First-principles data

Compound & Space group & Method & Result \\
\hline
TiV2SnS8 & P2/m & HSE06+D3(BJ) & conventional cell volume (12 atoms) 222.2 Å³ \\
CuZn3Te4 & P-43m & PBEsol & volume of the unit cell (Z = 1) 214.8 Å³ \\
MnV3Cl8 & P-3m1 & r2SCAN+U+rVV10 & conventional cell volume 262.2 Å³; number of atoms in the cell 12 \\
CaLaCoO4 & P212121 & PBE+U & conventional cell volume (28 atoms) 418.3 Å³ \\